Q: What does r²SCAN give for ZrTaW (Imma, no. 74)?
A: The unit-cell volume (Z = 4) is 228.1 Å³.

Q: What does r²SCAN give for CrCoNiRh (Pmmm, no. 47)?
A: The unit cell volume (4 atoms) is 48.52 Å³.